First-principles data

Calculations on EuW4Si2 [Pnnm] with PBE+U yield a cell volume (Z = 4) of 527.5 Å³ and a volume per atom of 18.84 Å³.

Calculations on Cd7 Hg1 Se7 Te1 [P3m1] with Stillinger-Weber (force field) yield a cell volume V (16 atoms) of 455.5 Å³.

Calculations on Co1 Ni1 Ru1 V1 [Pmmm] with LDA yield a unit cell volume (Z = 1) of 44.79 Å³.

With r2SCAN, we obtain for Mo3 Ta1 [P4/nmm] a cell volume (Z = 2) of 129.3 Å³ and a volume per atom of 16.16 Å³.

With PBE, we obtain for Hf2 N5 Zr3 [R-3m] a unit-cell volume (hexagonal axes, 30 atoms) of 358.5 Å³ and a volume per atom of 11.95 Å³.

Calculations on Si3C [P-3m1] with LDA yield a volume of the unit cell of 127.8 Å³ and a number of atoms in the cell of 8.

With PBEsol, we obtain for Na2MgSnSSe3 [Cm] a volume of the unit cell of 457.4 Å³ and a number of formula units Z of 2.

Calculations on YInO3 [R32] with r²SCAN+D3(BJ) yield a volume of the conventional unit cell (hexagonal axes) of 408.0 Å³ and a number of formula units Z of 6.

Calculations on C6H6N4 [P21/c] with r²SCAN+rVV10 yield a cell volume of 300.5 Å³ and a number of formula units Z of 2.

With LDA, we obtain for Br3 Cu1 In1 [P21/c] a cell volume V (Z = 4) of 476.0 Å³ and a volume per atom of 23.80 Å³.

Calculations on Ga1 O8 Sc1 Ta2 [Cm] with PBEsol yield a unit-cell volume of 313.8 Å³ and a number of atoms in the cell of 24.

With PBEsol, we obtain for Br5 Cl1 Cs2 Pu1 [Cm] a unit-cell volume of 638.6 Å³ and a number of atoms in the cell of 18.

Calculations on GaSn [Imm2] with PBE yield a volume of the unit cell of 286.8 Å³, a number of atoms in the cell of 12 and a volume per atom of 23.90 Å³.

With PBEsol, we obtain for Hf1 Nb2 Ta2 Zr1 [Cm] a volume of the conventional unit cell (12 atoms) of 225.5 Å³.

Calculations on Cu1 O6 Pt2 Sc1 [Cmmm] with r2SCAN yield a volume of the conventional unit cell of 225.4 Å³ and a number of formula units Z of 2.

With PBEsol, we obtain for Cd5 Hg2 Se7 [R3m] a unit cell volume (hexagonal axes) of 1195 Å³ and a number of formula units Z of 3.

With PBEsol, we obtain for Al1 Cu1 [P-6m2] a conventional cell volume (Z = 1) of 26.56 Å³ and a volume per atom of 13.28 Å³.

With r2SCAN, we obtain for Nd2Ni2Ga [Immm] a unit cell volume (Z = 2) of 196.2 Å³ and a volume per atom of 19.62 Å³.

With r2SCAN, we obtain for P2-NaCoO2 a volume of the unit cell (8 atoms) of 74.62 Å³ and a volume per atom of 9.327 Å³.

With rVV10, we obtain for P1 Pd1 S1 [Pbcn] a unit-cell volume (24 atoms) of 455.5 Å³ and a volume per atom of 18.98 Å³.

Calculations on CrVMoN3 [P3m1] with SevenNet-0 (machine-learned potential) yield a volume of the conventional unit cell (6 atoms) of 55.59 Å³.

Calculations on C1 N2 Tl2 [P-3m1] with r²SCAN+rVV10 yield a cell volume of 102.8 Å³ and a number of formula units Z of 1.

Calculations on Pa1 Rb2 Se6 Ta1 [P63mc] with r²SCAN+rVV10 yield a volume of the unit cell (Z = 2) of 619.4 Å³.

Calculations on LuAuSn [F-43m] with r2SCAN yield a volume of the conventional unit cell of 288.4 Å³ and a number of formula units Z of 4.

Calculations on chalcopyrite MgSiAs2 with rMS-RPBEl yield a cell volume of 384.4 Å³ and a number of atoms in the cell of 16.

Calculations on Ba1 Ca1 Mg1 P1 Sb1 [Cmc21] with r²SCAN+rVV10 yield a unit cell volume (20 atoms) of 601.0 Å³ and a volume per atom of 30.05 Å³.

Calculations on Cd1 Ge1 O7 Si1 Sn1 [P1] with r2SCAN yield a unit cell volume of 137.4 Å³ and a number of formula units Z of 1.

Calculations on Ca1 Te1 [P63/mmc] with PBE yield a unit cell volume of 162.5 Å³ and a number of atoms in the cell of 4.

With r²SCAN+SOC, we obtain for Si2 Ti3 [P4/mbm] a conventional cell volume of 151.4 Å³, a number of atoms in the cell of 10 and a volume per atom of 15.14 Å³.

Calculations on Al1 Au3 La4 [Pmm2] with r2SCAN yield a cell volume V (8 atoms) of 224.9 Å³ and a volume per atom of 28.11 Å³.

With r²SCAN+U, we obtain for SrMn3O4 [Pmmm] a volume of the conventional unit cell (8 atoms) of 100.2 Å³.

Calculations on KGe [P-43n] with r2SCAN yield a conventional cell volume (Z = 32) of 2079 Å³.